r²SCAN run on RuSi3 (space group #12) finished: unit-cell volume = 466.9 Å³, number of formula units Z = 8
PBE+U run on EuAg5In (space group #62) finished: unit cell volume = 611.2 Å³, number of atoms in the cell = 28
r²SCAN run on Cu4In3Si4BS16 (space group #81) finished: unit cell volume = 573.4 Å³, number of formula units Z = 1, volume per atom = 20.48 Å³
r²SCAN run on In5Br4I (space group #12) finished: conventional cell volume = 745.8 Å³, number of formula units Z = 2, volume per atom = 37.29 Å³
PBEsol run on Sr2PtCuP2 (space group #38) finished: volume of the unit cell (Z = 2) = 249.9 Å³
PBEsol run on Pb4SnS3Se2 (space group #8) finished: volume of the conventional unit cell (Z = 2) = 527.2 Å³
PBEsol run on CoPdAu2In (space group P3m1) finished: unit cell volume = 87.71 Å³, number of atoms in the cell = 5
PBE run on Ta5FeB4 (space group #164) finished: unit-cell volume (20 atoms) = 261.0 Å³
PBEsol run on SrPdNiBiSb (space group #129) finished: cell volume V (10 atoms) = 222.5 Å³, volume per atom = 22.25 Å³
PBEsol run on TaNb3N4 (space group #44) finished: cell volume = 166.8 Å³, number of formula units Z = 2, volume per atom = 10.42 Å³
PBEsol run on ordered Hf0.125Zr0.125Ti0.75Si (space group #65) finished: volume of the unit cell = 477.5 Å³, number of atoms in the cell = 32, volume per atom = 14.92 Å³
r²SCAN run on La2Ni4ZnP3 (space group #115) finished: unit-cell volume (10 atoms) = 155.7 Å³
PBEsol run on Co2AuSi2 (space group #127) finished: unit cell volume = 119.8 Å³, number of formula units Z = 2, volume per atom = 11.98 Å³
r²SCAN run on Ti4Mg3 (space group #139) finished: unit-cell volume (Z = 2) = 268.0 Å³
PBEsol run on MgPt4Sn (space group #139) finished: unit cell volume = 421.9 Å³, number of atoms in the cell = 24, volume per atom = 17.58 Å³
r²SCAN run on Ti2Re3Al2 (space group I4/mmm) finished: volume of the conventional unit cell = 206.1 Å³, number of formula units Z = 2